compound	symmetry	theory	result
AlScSe3	Pnma, No. 62	r²SCAN+rVV10	isochoric heat capacity C$_{V}$ at T = 50 K 35.0 J/(mol K); isochoric heat capacity C$_{V}$ at T = 100 K 72.5 J/(mol K); isochoric heat capacity C$_{V}$ at T = 200 K 104.0 J/(mol K); isochoric heat capacity C$_{V}$ at T = 298 K 114.5 J/(mol K); isochoric heat capacity C$_{V}$ at T = 600 K 122.0 J/(mol K); isochoric heat capacity C$_{V}$ at T = 1000 K 123.5 J/(mol K)
Sc$_{5}$IrGa$_{4}$	P4/mmm	r2SCAN meta-GGA	formation energy relative to the convex hull 34 meV per atom; energy of cohesion 4.60 eV per atom; density of states at the Fermi level 0.44 per eV per atom; unenhanced Sommerfeld coefficient γ 10.4 mJ/(mol K²); calculated density 6.34 g/cm3; ΔE$_{f}$ with SOC -0.733 eV per atom
MgPd$_{2}$Au$_{8}$	Immm	r2SCAN meta-GGA	formation energy relative to the convex hull 74 meV per atom; energy of cohesion 3.55 eV per atom; density of states at the Fermi level 0.33 per eV per atom; unenhanced Sommerfeld coefficient γ 8.5 mJ/(mol K²); calculated density 15.54 g/cm3; ΔE$_{f}$ with SOC -0.160 eV per atom
Ni$_{7}$Ge$_{3}$	C2/m	r2SCAN meta-GGA	formation energy relative to the convex hull 38 meV per atom; energy of cohesion 4.64 eV per atom; density of states at the Fermi level 0.49 per eV per atom; unenhanced Sommerfeld coefficient γ 11.6 mJ/(mol K²); calculated density 9.21 g/cm3